DFT results

Within DFT-r2SCAN, Fe3Ge in Pm-3n is found to have a net magnetic moment of 7.96 μB per formula unit.
Within r²SCAN+rVV10, ikaite (CaCO3·6H2O) is found to have a net magnetic moment of 0.00 μB per formula unit.
Within r²SCAN+rVV10, CsTcO4 in Pbcn is found to have a net magnetic moment of 0.00 μB per formula unit.
Within vdW-DF-cx, hexagonal Th7Rh3 in P63mc, #186 is found to have a net magnetic moment of 0.00 μB per formula unit.
NaMnV2Se4 in R-3m was studied in DFT-r2SCAN, where its net magnetic moment equals 0.00 μB per formula unit.
Within DFT-r2SCAN, alpha-manganese selenide is found to have a net magnetic moment of 0.00 μB per formula unit.
Within DFT-r2SCAN, KAlO2 in P41212 is found to have a net magnetic moment of 0.00 μB per formula unit.
trigonal LaAlSi2 in P-3m1, #164 was studied in DFT-PBEsol, where its net magnetic moment equals 0.00 μB per formula unit.
Within optB88-vdW, tetragonal Co4AgPd in P4/mmm, #123 (remark: another spin order may be lower) is found to have a net magnetic moment of 6.95 μB per formula unit.
Within r²SCANh, rhombohedral Na2Ga2Te3 in R32, #155 is found to have a net magnetic moment of 0.00 μB per formula unit.
tetragonal Mn2FeCoPd2Ni10 in I4/mmm, #139 was studied in DFT-PBEsol (remark: another spin order may be lower), where its net magnetic moment equals 18.52 μB per formula unit.
Within PBE+U, rhombohedral Fe3ZnMn4O12 in R-3, #148 (remark: another spin order may be lower) is found to have a net magnetic moment of 30.0 μB per formula unit.
Within PBEsol+SOC, CoPd5 in P-62m is found to have a net magnetic moment of 3.87 μB per formula unit.
monoclinic NaSr3Mg4Rh2 in Pm, #6 was studied in DFT-r2SCAN, where its net magnetic moment equals 0.00 μB per formula unit.
Within DFT-r2SCAN, monoclinic bismuth indate in C2/c, #15 is found to have a net magnetic moment of 0.00 μB per formula unit.
tetragonal Ba3B2 in I4/mmm, #139 was studied in DFT-r2SCAN, where its net magnetic moment equals 0.00 μB per formula unit.
Within DFT-r2SCAN, CuInGaO4 in R3m (remark: the magnetic order is undecided) is found to have a net magnetic moment of 1.02 μB per formula unit.
CoThCl6 in P21/c was studied in r²SCAN+U+rVV10, where its net magnetic moment equals 0.00 μB per formula unit.
orthorhombic BaMo2F8 in Immm, #71 was studied in BEEF-vdW (remark: not the ground state), where its net magnetic moment equals 6.00 μB per formula unit.
Within DFT-PBEsol, tetragonal Fe4IrNiGe2 in P-4m2, #115 (remark: another spin order may be lower) is found to have a net magnetic moment of 9.32 μB per formula unit.
Within HISS, orthorhombic ZrFeH in Pmma, #51 (remark: another spin order may be lower) is found to have a net magnetic moment of 0.99 μB per formula unit.
triclinic TiSn4Ge3O12 in P-1, #2 was studied in DFT-r2SCAN, where its net magnetic moment equals 0.00 μB per formula unit.
hexagonal Li2Fe3Ni9P7 in P-6, #174 was studied in DFT-PBEsol (remark: the magnetic order is undecided), where its net magnetic moment equals 0.00 μB per formula unit.
monoclinic Mg4Mn3CdS4Te4 in Cm, #8 was studied in DFT-HSE06 (remark: another spin order may be lower), where its net magnetic moment equals 15.00 μB per formula unit.
cubic Rh3Sn3Ge4 in Im-3m, #229 was studied in DFT-r2SCAN, where its net magnetic moment equals 0.00 μB per formula unit.
Within DFT-HSE06, Co2Ge3O8 in C2/m (remark: other calculations of this phase find no net moment) is found to have a net magnetic moment of 6.00 μB per formula unit.
rhombohedral Be4BO4N in R3m, #160 was studied in HSEsol, where its net magnetic moment equals 0.00 μB per formula unit.
Within r²SCAN+rVV10, triclinic Cs2Ta(O2)F5 in P1, #1 is found to have a net magnetic moment of 0.00 μB per formula unit.
Within DFT-r2SCAN, monoclinic RbGaSe2 in C2/c, #15 is found to have a net magnetic moment of 0.00 μB per formula unit.
Within WC, trigonal MnBi2O6 in P-31m, #162 (remark: not the ground state) is found to have a net magnetic moment of 2.72 μB per formula unit.
Within DFT-PBEsol, hexagonal CsRbNi2Cl6 in P-6m2, #187 (remark: another spin order may be lower) is found to have a net magnetic moment of 4.0 μB per formula unit.
Within DFT-r2SCAN, tetragonal Rb3ZnF6 in I4/m, #87 is found to have a net magnetic moment of 1.0 μB per formula unit.